## Sr2IrGe (R3m)
r2SCAN+rVV10 results
energy above hull: 67 meV/atom
cohesive energy: 4.40 eV/atom
states at Fermi level: 0.76 per eV per atom
unenhanced Sommerfeld coefficient: 7.16 mJ/(mol K²)
density: 5.62 g/cm³
formation energy with spin-orbit coupling: -0.511 eV/atom

## Pt3Zn5Sn2 (P-3m1)
PET-MAD, harmonic, on a structure that the potential relaxed and DFT didn't results
ratio of the lowest phonon gap's upper edge to its lower (1 if there is no gap) by a learned potential: 1
zero-point energy by a learned potential: 22.7 meV per atom
vibrational entropy at 298 K by a learned potential: 418 J/(mol K)

## Zr2Cr4Zn3N3 (C2/c)
DFT-r2SCAN results
energy above hull: 118 meV/atom
cohesive energy: 4.40 eV/atom
states at Fermi level: 0.35 per eV per atom
unenhanced Sommerfeld coefficient: 10.0 mJ/(mol K²)
density: 6.89 g/cm³

## Ca2Pd4GaSb3 (P-4m2)
DFT-r2SCAN results
energy above hull: 55 meV/atom
cohesive energy: 3.87 eV/atom
states at Fermi level: 0.48 per eV per atom
unenhanced Sommerfeld coefficient: 11.4 mJ/(mol K²)
density: 7.29 g/cm³
formation energy with spin-orbit coupling: -0.766 eV/atom